Calculated properties

CrAl (Fd-3m) / WC / cell volume (Z = 8): 204.5 Å³
Ba$_3$Ti$_2$Tc$_2$O$_{11}$ (#35) / r2SCAN+U / unit cell volume (Z = 2): 459.7 Å³